zirconia in Pbcm, orthorhombic was studied in r2SCAN, of the electrons alone, at long wavelengths, where its refractive index equals 2.284 and its birefringence magnitude equals 0.152. Experimentally, ZrO2 (phase not stated) has a refractive index of 2.19 and a size of the birefringence of 0.07.